With r2SCAN+rVV10, we obtain for C8H32N4O16P4 [P-1] an electron occupation of the 2p subshell per oxygen atom of 5.0, a centre of gravity of the occupied O 2p states with respect to the top of the valence band of -2.47 eV, an electron occupation of the 2p subshell per nitrogen atom of 3.7 and a centre of gravity of the occupied N 2p states with respect to the top of the valence band of -6.12 eV.